When TiSnBi (Fddd) is calculated with r2SCAN meta-GGA, the number of electrons in occupied 6s states per Bi atom is 1.8, the Bi 6s-band center vs. EF (occupied states) is -11.22 eV, the number of electrons in occupied 6p states per Bi atom is 3.2 and the Bi 6p-band center vs. EF (occupied states) is -3.12 eV.
We ran r2SCAN+U on CeMgInBr6 (P-31c) and found that its number of electrons in occupied 4p states per Br atom is 5.5 and its Br 4p-band center vs. VBM (occupied states) is -2.41 eV.
When K2LaPuS4 (P2/m) is calculated with r2SCAN+rVV10, the number of electrons in occupied 5f states per Pu atom is 5.3, the Pu 5f-band center vs. VBM (occupied states) is -0.64 eV, the number of electrons in occupied 3p states per S atom is 4.8 and the S 3p-band center vs. VBM (occupied states) is -2.59 eV.
We ran r2SCAN meta-GGA on AgPdSe2 (R-3m) and found that its number of electrons in occupied 4d states per Ag atom is 9.8, its Ag 4d-band center vs. EF (occupied states) is -4.15 eV, its number of electrons in occupied 4d states per Pd atom is 8.9, its Pd 4d-band center vs. EF (occupied states) is -3.37 eV, its number of electrons in occupied 4p states per Se atom is 4.5 and its Se 4p-band center vs. EF (occupied states) is -3.65 eV.
We ran r2SCAN+U on NiMn3Sn2(PO4)6 (P1) and found that its number of electrons in occupied 3d states per Ni atom is 8.2, its Ni 3d-band center vs. VBM (occupied states) is -3.26 eV, its number of electrons in occupied 3d states per Mn atom is 5.0, its Mn 3d-band center vs. VBM (occupied states) is -3.55 eV, its number of electrons in occupied 5s states per Sn atom is 0.7 and its Sn 5s-band center vs. VBM (occupied states) is -9.50 eV.
When Hf4Bi2AsP (P-3m1) is calculated with r2SCAN meta-GGA, the number of electrons in occupied 4s states per As atom is 1.4, the As 4s-band center vs. EF (occupied states) is -12.40 eV, the number of electrons in occupied 4p states per As atom is 3.7, the As 4p-band center vs. EF (occupied states) is -4.50 eV, the number of electrons in occupied 3p states per P atom is 3.7 and the P 3p-band center vs. EF (occupied states) is -4.52 eV.
We ran r2SCAN meta-GGA on RbCdGaF6 (Imma) and found that its number of electrons in occupied 4p states per Rb atom is 6.0, its Rb 4p-band center vs. VBM (occupied states) is -7.03 eV, its number of electrons in occupied 4d states per Cd atom is 10, its Cd 4d-band center vs. VBM (occupied states) is -4.84 eV, its number of electrons in occupied 4s states per Ga atom is 0.4 and its Ga 4s-band center vs. VBM (occupied states) is -5.52 eV.
We ran r2SCAN+rVV10 on W3MoTe2Se4S2 (P3m1) and found that its number of electrons in occupied 5p states per Te atom is 4.1, its Te 5p-band center vs. EF (occupied states) is -3.47 eV, its number of electrons in occupied 4p states per Se atom is 4.2, its Se 4p-band center vs. EF (occupied states) is -3.97 eV, its number of electrons in occupied 3p states per S atom is 4.3 and its S 3p-band center vs. EF (occupied states) is -4.38 eV.